Simulation summary

* WSeTe (Pnma), sheet, 2 layers: PET-OMAD-S+D3(BJ) (machine-learned potential) energy of cleavage 0.93 J/m2
* RbFeSiO4 (Cm): r²SCAN+U enthalpy of formation -2.40 eV atom⁻¹
* ZnTiV2O8 (C2/m): DFT-r2SCAN D_calc 3.92 g/cm3, energy relative to competing phases 24 meV atom⁻¹, crystal binding energy relative to isolated atoms 5.75 eV atom⁻¹
* HoPd7Ge2 (I4/mmm): a learned potential, quasi-harmonic to first order, on a structure that the potential relaxed and DFT didn't αc (300 K, MLIP) 11.4 ppm/K